Simulation summary

[r2SCAN+rVV10 with HSE06 band edges] In7AlP8 (F-43m), V_P center, crystallographic site 16e at (0.88, 0.88, 0.88), synthesis conditions most favoring the defect: midgap formation energy = 1.83 eV
[r2SCAN+rVV10] BaSr2Ga2 (Cmc21): Ba-site field-gradient asymmetry parameter = 0.11